DFT results

r²SCAN with HSE06 band edges gives a native magnesium interstitial (Mg_i) in MgZn3O4 (Pmn21, orthorhombic) (remark: further charges may be stable) a transition level above valence band (+2/+1) of 2.97 eV, a transition level below conduction band (+2/+1) of 0.23 eV, a transition level above valence band (+1/0) of 3.15 eV and a transition level below conduction band (+1/0) of 0.06 eV.
BEEF-vdW predicts that BaCuSeF (P4/nmm, tetragonal) has an energy of formation of -2.11 eV/atom.
HSEsol+SOC gives LaSn (Pm-3m, cubic) (remark: doubtful: the cell is unstable against strain in DFT) an elastic constant C11 of -39.42 GPa, an elastic constant C12 of 106.7 GPa and an elastic constant C44 of -33.91 GPa.
HSE06 hybrid DFT gives CoMnAsO6 (C2/c) a computed least direct gap of 2.16 eV.
a dielectric-dependent hybrid + SOC gives β-Al0.5In0.25Ga1.25O3/β-Al0.75Ga1.25O3 on β-Al0.5In0.25Ga1.25O3(−201) an electron barrier from the first layer into the second of 0.243 eV, a computed first layer's gap of 5.127 eV and a computed second layer's gap of 5.618 eV.
r2SCAN meta-GGA gives Sc2FeRu2Rh3B2 (Pbam, orthorhombic) a resistivity times mean free path along worst axis of 41.9 ×10⁻¹⁶ Ω m².
r²SCAN with HSE06 band edges predicts that a native aluminum interstitial (Al_i) in SrAl2S4 (strontium thioaluminate) (Fddd, orthorhombic) (at the defect's most favorable μ limit) has a formation energy with Fermi level in mid gap of 2.07 eV.
r²SCAN+U gives KCr2O4 (P2/m, monoclinic) a width of hyperbolic range of 0.56 eV and a mean interband ε2 from 800 to 2500 nm of 1.8.
r²SCAN shifted to the HSE06 gap predicts that NaCuTiSe3 (P21/m, monoclinic) has a computed onset above band gap of 0.20 eV, an onset of direct absorption at 10 per μm of 1.48 eV, a direct absorption at 589 nm of 26 per μm and an efficiency of an ideal solar cell 0.5 μm thick by direct absorption of 18.3 %.
HSE06 hybrid DFT predicts that CdSbAsO6 (P-31c, trigonal) has a computed least direct gap of 3.86 eV, a computed band gap with spin-orbit coupling of 3.75 eV and a computed least direct gap with spin-orbit coupling of 3.85 eV.
DD-RSH-CAM predicts that aluminum replacing zirconium (Al_Zr) in ZrS2 (zirconium disulfide) (R-3m, rhombohedral) has a transition level above valence band (+1/-1) of 0.55 eV and a transition level below conduction band (+1/-1) of 1.27 eV.
r²SCAN+rVV10 with HSE06 band edges gives I-42d ZnSnSb2(110) on I-42d CuInTe2(110) (remark: not checked against measurements) a valence offset (film less substrate) of 0.44 eV and a conduction offset (film less substrate) of -0.03 eV.
r2SCAN meta-GGA predicts that La12YSn3(001) surface (P4/mmm, tetragonal) (top layer 2 La, then LaY) has a work function of 2.93 eV.
r2SCAN meta-GGA gives cubic boron arsenide (F-43m, cubic) a mean longitudinal polar phonon of 87 meV.
r2SCAN meta-GGA predicts that Ni5InSe (P4/mmm, tetragonal) has an interband ε2 (3 eV) of 9.5 and an interband ε2 (5 eV) of 6.9.
r²SCAN + SOC gives holes in Ba2BiAlO6 (Fm-3m) (remark: The undoped crystal's own electrons and holes change the coefficient by 10 μV/K or more up to 10¹⁸ per cm³ at 300 K, up to 10²⁰ at 600 K and up to 10²⁰ at 900 K, and the second set's often at heavier doping and lower temperature too. Those values, of which some even have their sign reversed, hang on the gap, and on giving electrons and holes the same relaxation time. r2SCAN usually makes a gap too narrow. HSE06 gives these bands a gap of 1.24 eV) a highest power factor over relaxation time (300 K) of 32 ×10¹⁰ W/(m K² s), a highest power factor over relaxation time (600 K) of 56 ×10¹⁰ W/(m K² s) and a highest power factor over relaxation time (900 K) of 66 ×10¹⁰ W/(m K² s).
r²SCAN+rVV10 gives LiPbPuCl6 (P-31c, trigonal) an energy above hull of 59 meV/atom, a cohesive energy of 3.83 eV/atom, a density of 4.55 g/cm³ and a formation energy with spin-orbit coupling of -1.971 eV/atom.
MS-PBEl gives BaSr2CdTe4 (P2/m) a mean electron mass of 0.16 m_e.
OFR2 predicts that Y4As3Sb (Cmmm, orthorhombic) has a density of states within about 0.2 eV of the Fermi level of 0.103 states/eV per atom.
r²SCAN+rVV10 with HSE06 band edges predicts that Cd on Sn's site in CaCdSn2Se4 (P2/m) (site 1f at 0 0.5 0.5, in the growth that favours it most) (remark: Its formation energy is below zero at every Fermi level, so either the crystal takes up this defect in bulk, or a competing phase that would limit it isn't listed) has a formation energy with Fermi level in mid gap of -0.12 eV.
DFT (PBEsol) predicts that TaV3Si2C2 (P3m1, trigonal) has a lowest optical phonon at the zone centre (negative if imaginary) of 111.7 cm⁻¹, a resistivity from phonons at 300 K (in the basal plane) of 25.18 μΩ cm, a resistivity from phonons at 300 K (along c) of 37.46 μΩ cm, an electron-phonon coupling constant λ of 0.429 and an electrons' mean free path at 300 K of 5.696 nm.
r²SCAN+U gives PrEuTiO4 (P-1, triclinic) (remark: 4f moments left out) a net moment of 1.14 μB/atom.
r²SCAN + SOC gives Ca2CoGa3 (P63/mmc) a magnetic anisotropy constant of -0.41 MJ/m³ and a magnetic anisotropy energy of -0.29 meV per magnetic atom.
HSE06 + SOC predicts that valence-band holes in SrAg2Se2 (P-3m1, trigonal) has a Seebeck coefficient at 300 K (doping 1e+18 per cm³) of 442 μV/K, a Seebeck coefficient at 300 K (doping 1e+19 per cm³) of 265 μV/K, a Seebeck coefficient at 300 K (doping 1e+20 per cm³) of 153 μV/K and a Seebeck coefficient at 300 K (doping 1e+21 per cm³) of 50 μV/K.
r²SCAN with HSE06 band edges predicts that hydrogen at an interstitial site (H_i) in magnesite (magnesium carbonate) (at the defect's most favorable μ limit) has a formation energy with Fermi level at valence band top (charge +1) of -1.40 eV and a formation energy with Fermi level at valence band top (charge -1) of 6.41 eV.
r²SCAN + SOC predicts that valence-band holes in TmAgTe2 (P-421m, tetragonal) (remark: The undoped crystal's own electrons and holes change the coefficient by 10 μV/K or more up to 10¹⁸ per cm³ at 900 K, and the second set's often at heavier doping and lower temperature too. Those values hang on the gap, and on giving electrons and holes the same relaxation time. r2SCAN usually makes a gap too narrow. In the DFT code and without spin-orbit coupling, HSE06 gives these bands a gap of 1.40 eV) has a Seebeck coefficient at 600 K (doping 1e+18 per cm³) of 532 μV/K, a Seebeck coefficient at 600 K (doping 1e+19 per cm³) of 339 μV/K, a Seebeck coefficient at 600 K (doping 1e+20 per cm³) of 172 μV/K and a Seebeck coefficient at 600 K (doping 1e+21 per cm³) of 71 μV/K.
r²SCAN+rVV10 gives Au2MoS4 (Pm, monoclinic) a computed band gap of 0.75 eV.
r²SCAN+rVV10 predicts that Y4IrSe2 (Cmcm) has a plasma frequency of 2.21 eV, a rms Fermi velocity of 3.03 ×10⁵ m/s, a resistivity times mean free path of 32.2 ×10⁻¹⁶ Ω m², a lowest plasma frequency of 1.58 eV, a highest plasma frequency of 3.10 eV and a resistivity times mean free path along best axis of 17.8 ×10⁻¹⁶ Ω m².
r²SCAN with HSE06 band edges predicts that chlorine replacing oxygen (Cl_O) in KZr(HPO4)(PO4) (P2/c, monoclinic) (4g (0.25, 0.29, 0.21)) has a zero phonon line (hole capture at charge -1) of 3.90 eV, a relaxation energy (hole capture at charge -1) of 1.79 eV, a mean phonon energy (hole capture at charge -1) of 75 meV, a classical barrier to nonradiative capture (hole capture at charge -1) of 0.62 eV, an emission peak if radiative (hole capture at charge -1) of 2.11 eV and an emission width at 300 K (hole capture at charge -1) of 0.91 eV.
r2SCAN meta-GGA gives ZnAl3 (Pm-3m) a mean Bader charge (Zn) of -0.62 e and a mean Bader charge (Al) of 0.21 e.
r2SCAN meta-GGA predicts that sulfur replacing oxygen (S_O) (6-fold site) in antiferrodistortive strontium titanate (sublattice concentration 1/24) has a lattice constant a of 5.515 Å, a lattice constant c of 8.099 Å, a mean distance from the doped site to its 2 nearest neighbours of 2.296 Å and a change in volume per atom of 3.341 %.
r²SCAN+rVV10 predicts that RbCl(110) with a CuSe2(101) overlayer (remark: this method failed a lab check: work of separation) has a work of separation of 0.230 J/m².